DFT results

When hexagonal Co1 La1 Zn1 in P-6m2 (with the lattice vectors of LaIrZn) is calculated with hybrid DFT (HSE06) (remark: doubtful: the cells may be in different spin or electronic states, so their differences needn't come from the stated change), the min. optical phonon freq. at Γ (imag. as negative) is -145.5 cm⁻¹.
We ran DFT (r2SCAN) on tetragonal Mg1 Ta3 in P4/mmm and found that its min. optical phonon freq. at Γ (imag. as negative) is 103.7 cm⁻¹.
When tetragonal Co2 In1 Ir2 Ti2 Zn1 in P-4m2 is calculated with DFT (r2SCAN) (remark: metallic, and in good metals electrons carry most of the heat), the ratio of bulk to shear moduli (K/G) is 2.61, the longitudinal speed of sound is 5.04 km s⁻¹, the transverse sound velocity is 2.54 km s⁻¹, the average sound speed v_avg is 2.85 km s⁻¹, the T_Debye is 350 K and the κ_min is 0.96 W/m-K.
We ran r2SCAN with HSE06 band edges on a chlorine dopant on an oxygen site (ClO) in triclinic Li4 O5 W1 in P-1 (Wyckoff 2i, at 0.28 0.01 0.25 in direct coordinates) (remark: further charges may be stable) and found that its emission bandwidth at 300 K for hole capture by a center of charge 0 is 0.74 eV.